Within GGA-PBEsol, ZrHfZn in #107 is found to have a lowest ω_opt(Γ) (< 0 if imaginary) of 134.8 cm⁻¹.
Within GGA-PBEsol, LaScCu2O2Te2 in P4mm is found to have a lowest ω_opt(Γ) (< 0 if imaginary) of 42.63 cm⁻¹.
Within r²SCAN+SOC, electrons in AgB3O5 in Pna21 is found to have a maximum PF/τ at 300 K of 3.8 ×10¹⁰ W/(m K² s), a maximum PF/τ at 600 K of 9.7 ×10¹⁰ W/(m K² s) and a maximum PF/τ at 900 K of 16 ×10¹⁰ W/(m K² s).
MnTi(PO₄)₂ in #11 was studied in r²SCAN+U shifted to the HSE06 gap, where its optical absorption edge at 1 μm⁻¹ (direct transitions only) equals 2.93 eV, its calculated excess of the optical onset over the energy gap equals 0.03 eV, its optical absorption edge at 10 μm⁻¹ (direct transitions only) equals 3.11 eV, its optical absorption coefficient for vertical transitions at a wavelength of 589 nm equals 0.00 per μm and its ideal PCE at 0.5 μm absorber thickness (direct transitions only) equals 4.5 %.
Within r²SCAN+rVV10, monolayer Bi2Te3 on Pt(100) (remark: the sheet didn't stay whole) is found to have a work of separation without relaxation of 2.593 J/m², an interface distance d of 2.076 Å, a contact work function of 5.808 eV and a vacuum level shift on adding the 2D layer of -1.161 eV.
Within r²SCAN+U, Rb₂InMoF₆ in #225 is found to have a molybdenum electric field gradient (EFG) asymmetry parameter of 0.00, an abs(C_Q) for Mo of 0.0036 MHz, a highest nuclear quadrupole resonance frequency of molybdenum of 0.0011 MHz, an electric field gradient V_zz at F of 6.94 ×10²¹ V/m² and a fluorine electric field gradient (EFG) asymmetry parameter of 0.00.
amorphous (Al₂O₃)₀.₄₇₁(ZnO)₀.₅₂₉ was studied in r²SCAN+rVV10 (remark: a learned potential made the glass), where its harmonic specific heat at 100 K equals 0.240 J/(g K), its harmonic specific heat at 150 K equals 0.373 J/(g K), its harmonic specific heat at 200 K equals 0.486 J/(g K), its harmonic specific heat at 250 K equals 0.576 J/(g K), its harmonic specific heat at 300 K equals 0.647 J/(g K) and its harmonic specific heat at 400 K equals 0.743 J/(g K).
PdAu2O4 in P4/ncc was studied in r²SCAN, where its imaginary part of the interband dielectric function at 3 eV equals 10 and its imaginary part of the interband dielectric function at 5 eV equals 4.8.
MgSc2ZrN4 in I-42m was studied in PBE0, where its elastic stiffness c33 equals 185.6 GPa, its elastic stiffness c44 equals 79.16 GPa, its ν (Hill average) equals 0.339, its speed of sound (longitudinal, polycrystalline) equals 7.452 km s⁻¹, its shear sound speed (polycrystalline) equals 3.675 km s⁻¹ and its Debye characteristic temperature from elastic data equals 505.9 K.
Within rVV10, Zr3S4Se2 in C2/m is found to have a lowest ω_opt(Γ) (< 0 if imaginary) of 56.95 cm⁻¹.
K₃ZrIr₂O₉ in #194 was studied in r²SCAN, where its Fermi-level DOS including spin-orbit effects equals 0.33 per eV per atom and its SOC-corrected cohesive energy equals 4.89 eV/atom.
Within r²SCAN with HSE06 band edges, a Ti contact to AlP (110) (remark: this method failed a lab check: a barrier's change between two contacts on one III–V crystal; this method failed a lab check: a barrier's change between two nitrides or other such compounds on Si or Ge) is found to have an electron Schottky barrier of 0.42 eV and a hole Schottky barrier of 1.84 eV.
Within phonons at Γ and the response to a field (r²SCAN), PdBr₂ in #58 (temperature: 600, bands: hse06, carriers: electrons, doping: 19) is found to have a zero-frequency dielectric constant ε(0) given to AMSET of 7.2 and an effective POP energy of 12 meV.
Within r²SCAN+rVV10, monolayer InSe on Pt(111) is found to have a work of separation without relaxation of 0.944 J/m², an interface distance d of 2.43 Å, a contact work function of 5.86 eV and a vacuum level shift on adding the 2D layer of -1.12 eV.
The (010) surface of RbCu₂VS₄ in #40 was studied in HSE06, as a correction to r²SCAN+rVV10, where its E_vac − E_VBM (HSE06) equals 4.83 eV and its EA (HSE06, most stable surface) equals 2.71 eV.
HfRh₂Ni in #123 was studied in r²SCAN, where its atomic volume equals 14.3 A^3/atom.